First-principles data

SnGeSeS (Pmc21) was studied in Boltzmann equation in r2SCAN+rVV10, where its off-diagonal share of the lattice thermal conductivity at 300 K from r2SCAN Boltzmann transport equals 4.83 %, its ratio of largest to smallest principal lattice thermal conductivity at 300 K from the phonon Boltzmann equation at the r²SCAN level equals 3.23, its lowest directional κ_L at 300 K (r2SCAN, phonon BTE) equals 1.03 W/(m·K), its average relative linewidth ⟨Γ/ω⟩ at 300 K from the r2SCAN phonon Boltzmann equation equals 2.46 % and its average lattice thermal conductivity at 300 K from the Boltzmann transport equation with r2SCAN equals 1.92 W/(m·K).

InGa2AlO6 (C2/c) was studied in Boltzmann equation in r2SCAN, where its off-diagonal share of the lattice thermal conductivity at 300 K from r2SCAN Boltzmann transport equals 2.68 %, its ratio of largest to smallest principal lattice thermal conductivity at 300 K from the phonon Boltzmann equation at the r²SCAN level equals 1.62, its smallest principal value of the lattice thermal conductivity tensor at 300 K calculated with the r²SCAN functional equals 10.4 W/(m·K), its average relative linewidth ⟨Γ/ω⟩ at 300 K from the r2SCAN phonon Boltzmann equation equals 1.17 % and its average lattice thermal conductivity at 300 K from the Boltzmann transport equation with r2SCAN equals 13.18 W/(m·K).